First-principles data

Formula & Space group & Method & Result \\
\hline
Ti3HfC3N & Amm2 & AM05 & unit-cell volume 165.4 Å³; number of atoms in the cell 16 \\
Ag2CdHg3Al2S8 & C2 & PET-OMat-S (machine-learned potential) & unit cell volume 779.6 Å³; number of atoms in the cell 32 \\
Ba$_4$MgZn$_3$Ge$_4$ & I$\bar{4}$2m & r2SCAN & unit-cell volume 646.4 Å³; number of atoms in the cell 24 \\
AcSi & Pnma & r2SCAN & unit cell volume (Z = 4) 230.6 Å³; volume per atom 28.82 Å³ \\
Y2BiO2 & I4/mmm & HSE06 & conventional cell volume (Z = 2) 201.3 Å³ \\
fluorite-type PtIn$_2$ & - & r2SCAN+SOC & unit cell volume 262.1 Å³; number of atoms in the cell 12 \\
Ba$_6$ZrSe$_8$ & Fm$\bar{3}$m & r2SCAN & volume of the unit cell (60 atoms) 2219 Å³ \\
zinc tin antimonide & P$\bar{4}$m2 & r2SCAN+SOC & volume of the unit cell (Z = 1) 126.2 Å³ \\
PdIn$_2$ & I4/mcm & r2SCAN & cell volume V 246.3 Å³; number of atoms in the cell 12 \\
SnSeS$_2$ & P2$_1$/m & r2SCAN+rVV10 & unit-cell volume (8 atoms) 209.2 Å³ \\
YCoAl$_4$ & Cmcm & r2SCAN & volume of the conventional unit cell 408.0 Å³; number of atoms in the cell 24; volume per atom 17.00 Å³ \\
SrRhZnIn & R3m & r2SCAN & unit cell volume (hexagonal axes, 12 atoms) 291.8 Å³ \\